First-principles data

According to r2SCAN+SOC, Y3ScGeBiSe2 (Pm) has an E_form of -1.53 eV per atom. According to r2SCAN+rVV10, SnIn2CaCl6 (R3) has an E_form of -1.56 eV per atom. According to r2SCAN+rVV10, TeSeO (P21) has an E_form of -0.54 eV per atom. According to PBEsol, Cu2AgMg (I-4m2) has an E_form of -0.04 eV per atom.